Calculated properties

- Mg<sub>3</sub>Ga<sub>2</sub>Cl<sub>8</sub> [No. 12]: r²SCAN+rVV10 electron mass within layers 3.0 m_e, electron density of states mass 5.0 m_e, effective density of conduction states at 300 K 2.8e+20 per cm³, distance to the next conduction band 0.01 eV, hole mass 1.3 m_e, hole mass within layers 2.3 m_e
- NaCaTa<sub>2</sub>O<sub>4</sub>F [No. 188]: HSE06 hybrid DFT calculated least direct gap 2.48 eV
- CrRhAl<sub>5</sub> [No. 123]: r2SCAN meta-GGA mean Bader charge (Cr) 0.16 e, mean Bader charge (Rh) -4.14 e, mean Bader charge (Al) 0.80 e
- Ra<sub>3</sub>(AsO<sub>4</sub>)<sub>2</sub> [No. 166]: r2SCAN meta-GGA formation energy -2.5 eV per atom
- GaP (gallium phosphide), magnesium on the gallium site adjacent to tellurium on the phosphorus site: HSE06 hybrid DFT binding energy (positive if they attract) (Fermi level at the valence band's top) 0.49 eV, binding energy (positive if they attract) (Fermi level at mid-gap) 0.49 eV, binding energy (positive if they attract) (Fermi level at the conduction band's bottom) 0.49 eV, binding energy (positive if they attract) (between neutral defects) 2.73 eV
- K3U3GeS8 [R-3m]: r²SCAN+rVV10 states at the Fermi level 0.24 per eV per atom
- Er2Co2Al [Immm]: r2SCAN meta-GGA electrons per atom (filled shells, Er 5d) 2.2, band centre from the Fermi level (filled shells, Er 5d) -2.19 eV, electrons per atom (filled shells, Co 3d) 7.9, band centre from the Fermi level (filled shells, Co 3d) -1.91 eV, electrons per atom (filled shells, Al 3p) 2.4, band centre from the Fermi level (filled shells, Al 3p) -2.63 eV
- Na<sub>2</sub>Au<sub>2</sub>Se<sub>3</sub>S [No. 38]: r2SCAN meta-GGA mean electron effective mass 0.63 electron masses
- Ru<sub>2</sub>IrNi<sub>2</sub>Al<sub>5</sub> [No. 99], +1.5% strain applied along the [100] axis: HSE06 hybrid DFT calculated band gap 0.0 eV
- monteponite (cadmium oxide), -2.25% biaxial strain parallel to (110): MS2 density of states within about 0.2 eV of the Fermi level 0.151 states/eV per atom, mean Fermi velocity 2.274 10⁵ m/s, energy relative to the unstrained cell 8.316 meV/atom, mean in-plane stress, positive in tension -4.652 GPa
- TiW<sub>6</sub>Al [No. 166]: r2SCAN meta-GGA volume 16 Å³ per atom
- PtCu [No. 141], (001) face, slab thickness = 9.5 Å: PET-OMat-S (machine-learned potential) surface energy 1.8 J/m²
- Fr<sub>2</sub>Cu<sub>2</sub>TiTe<sub>4</sub> [No. 21]: HSE06 hybrid DFT calculated least direct gap 2.04 eV, calculated band gap with spin-orbit coupling 1.59 eV, calculated least direct gap with spin-orbit coupling 2.01 eV
- CaHfWO<sub>6</sub> [No. 163]: r2SCAN meta-GGA shear modulus 54.1 GPa, Young's modulus 140 GPa, Poisson ratio 0.29, density 6.88 g/cm³, hydrostatic bulk modulus 94.6 GPa, universal anisotropy index 1.0
- KAuO<sub>2</sub>(011) [Pmmm]/La<sub>2</sub>O<sub>2</sub>Te(101) [I4/mmm] junction: r²SCAN+rVV10 with HSE06 band edges valence offset (film less substrate) -2.22 eV, conduction offset (film less substrate) -1.94 eV
- ScInSe<sub>2</sub> [No. 166]: HSE06 + spin-orbit coupling undoped Seebeck coefficient (900 K) 133 μV/K
- BeO, neutral O vacancy, wurtzite, charge 0: r2SCAN meta-GGA (remark: this method missed its lab check) formation energy (against half a free O2 molecule) 8.01 eV
- Ba2As2O5 [P21/c]: r2SCAN meta-GGA rms displacement along one axis at 298 K (Ba) 0.105 Å, rms displacement along one axis at 298 K (As) 0.100 Å, rms displacement along one axis at 298 K (O) 0.130 Å
- GdPuO4 [I41/amd]: r²SCAN+U sizes of spin moments (with spin-orbit coupling, Gd) 6.84 μB, sizes of spin moments (with spin-orbit coupling, Pu) 2.82 μB, net spin moment (with spin-orbit coupling) 9.84 μB per formula unit
- Sb3SeS3 [P-1]: r²SCAN+rVV10 formation energy -0.2 eV per atom
- Gd2S3-type Y2O3 [Pnma], at 10 GPa: HSE06 hybrid DFT calculated smallest direct gap 4.213 eV [expt.: Y2O3 (cubic, Ia-3) at ambient pressure: band gap 5.6 eV]
- TaMnSi [No. 62]: r2SCAN meta-GGA shear modulus 131 GPa, Young's modulus 326 GPa, Poisson ratio 0.24, density 10.5 g/cm³, hydrostatic bulk modulus 210 GPa, universal anisotropy index 0.56
- MgAg<sub>5</sub>Sb [No. 123]: r2SCAN meta-GGA nearest neighbours (Ag–Sb) 2.89 Å, nearest neighbours (Ag–Ag) 2.91 Å, nearest neighbours (Mg–Ag) 2.91 Å
- WIr3 [Pmmn]: r2SCAN meta-GGA interband ε2 (0.5 eV) 48, interband ε2 (0.75 eV) 37, interband ε2 (1 eV) 31, interband ε2 (1.25 eV) 39, interband ε2 (1.5 eV) 41, interband ε2 (2 eV) 38